DFT results

YCoAl2 (Cmmm)
functional: r2SCAN meta-GGA
mean Bader basin volume (Y): 16.2 Å³
mean Bader basin volume (Co): 25.6 Å³
mean Bader basin volume (Al): 15.9 Å³

K2OsCOBr5 (Pnma)
functional: r2SCAN+rVV10 shifted to the HSE06 gap
calculated onset above band gap: 0.08 eV
onset of direct absorption at 10 per μm: 3.19 eV
direct absorption at 589 nm: 5.0 per μm
efficiency of an ideal solar cell 0.5 μm thick by direct absorption: 18.9 %

LaIr2GaP (P4/nmm)
functional: r2SCAN meta-GGA
bulk modulus: 171 GPa

Yb2P2O7 (C2/m)
functional: r2SCAN shifted to the HSE06 gap
refractive index at 589 nm (at 37° from c): 1.87
refractive index at 589 nm (at 27° from a): 1.89
refractive index at 589 nm (along b): 1.90

4H-SiC, C–O defect pair (C_i–O_i)
functional: r2SCAN meta-GGA
binding energy (positive if they attract) (C_i(+2) + O_i(0) → C_i–O_i(+2)): 2.80 eV
binding energy (positive if they attract) (C_i(+1) + O_i(0) → C_i–O_i(+1)): 2.66 eV
binding energy (positive if they attract) (C_i(0) + O_i(0) → C_i–O_i(0)): 2.18 eV
binding energy (positive if they attract) (C_i(-1) + O_i(0) → C_i–O_i(-1)): 2.12 eV
binding energy (positive if they attract) (C_i(0) + O_i(-2) → C_i–O_i(-2)): 1.33 eV

K2Sn2O3 (I213)
functional: r2SCAN meta-GGA
powder d: 1.28 pm/V
largest d with pump and harmonic polarised alike: 1.74 pm/V
refractive index: 2.141
Miller ratio: 0.028 pm/V

Ta8Ni (I4/mmm)
functional: r2SCAN meta-GGA
lattice constant a: 9.581 Å
lattice constant c: 3.377 Å
density: 16.14 g/cm³
mean distance to the nearest neighbour: 2.791 Å

Tl5Br4Cl (Immm)
functional: r2SCAN+rVV10 shifted to the HSE06 gap
onset of direct absorption at 1 per μm: 2.79 eV
calculated onset above band gap: 0.04 eV
onset of direct absorption at 10 per μm: 3.79 eV
direct absorption at 589 nm: 0.00 per μm
efficiency of an ideal solar cell 0.5 μm thick by direct absorption: 7.0 %

B2AsP (P-4m2)
functional: r2SCAN meta-GGA
bulk modulus: 156 GPa

AgPb5Br12 (C2/m)
functional: r2SCAN+rVV10
hole mass (at 4° from a): 6.6 m_e
hole mass (along b): 12 m_e
hole mass (at 4° from the normal to the ab plane): 24 m_e

a-Si10B75N15 (at.%, 2.356 g/cm3)
functional: r2SCAN+rVV10
remark: a learned potential made the glass
pressure: -5.1 GPa

MnFePt6 (P4/mmm)
functional: r2SCAN meta-GGA
reflectance (450 nm): 59 %
reflectance (550 nm): 65 %
reflectance (633 nm): 67 %
reflectance (650 nm): 68 %

Pd5AuTe (P4/mmm)
functional: r2SCAN meta-GGA
states at Fermi level with spin-orbit coupling: 0.48 per eV per atom

RbK2P (Fm-3m)
functional: DFT (PBEsol)
lowest optical phonon at the zone centre (negative if imaginary): 72.77 cm⁻¹
birefringence (extraordinary less ordinary index): 0.000

Ra3In2O5F2 (I4/mmm)
functional: r2SCAN meta-GGA
nearest neighbours (In–O): 2.10 Å
nearest neighbours (In–F): 2.60 Å
nearest neighbours (Ra–O): 2.74 Å

Al2SiTe (I-42d)
functional: the RPA on formation and cohesion (on r2SCAN's orbitals)
cohesive energy by the RPA: 3.56 eV per atom
formation energy by the RPA: -0.28 eV per atom

rock-salt SrTe (Fm-3m)
functional: r2SCAN + SOC
valence split off energy: 0.85 eV
valence spin splitting: 0.00 meV
valence spin splitting coefficient α: 0.00 eV Å
conduction spin splitting: 0.00 meV
conduction spin splitting coefficient α: 0.00 eV Å

RaLaF5 (C2/c)
functional: r2SCAN shifted to the HSE06 gap
onset of direct absorption at 1 per μm: 9.01 eV
calculated onset above band gap: 0.06 eV
onset of direct absorption at 10 per μm: 9.15 eV
direct absorption at 589 nm: 0.00 per μm
efficiency of an ideal solar cell 0.5 μm thick by direct absorption: 0.0 %

NaBiCuBr5 (C2/c)
functional: r2SCAN+rVV10
mean Bader basin volume (Na): 11.3 Å³
mean Bader basin volume (Bi): 22.4 Å³
mean Bader basin volume (Cu): 15.6 Å³
mean Bader basin volume (Br): 39.1 Å³

Sc3GaO6 (Cmc21)
functional: r2SCAN meta-GGA
powder d: 1.57 pm/V
largest d with pump and harmonic polarised alike: 2.88 pm/V
Miller ratio: 0.041 pm/V

Ho2(C2O4)(HPO3)2·4H2O (P-1)
functional: r2SCAN meta-GGA
remark: 4f levels left out
energy above hull: 113 meV/atom
density: 3.52 g/cm³

KSr4Hf3Ti2ON9 (P4/nmm)
functional: HSE06 hybrid DFT
calculated band gap: 2.08 eV

HfZr3 (Pmm2)
functional: r2SCAN meta-GGA
absorption of a small sphere in water (400 to 700 nm): 11 μm²/μm³
absorption of a small sphere in water (700 to 1350 nm): 3.8 μm²/μm³

Mg3CdTe4 (P-4m2), Li at the Mg position, crystallographic site 2f, (x, y, z) = (0.5, 0.5, 0.25)
functional: r2SCAN+rVV10 with HSE06 band edges
remark: further charges may be stable
transition level above valence band (0/-1): 0.55 eV
transition level below conduction band (0/-1): 2.22 eV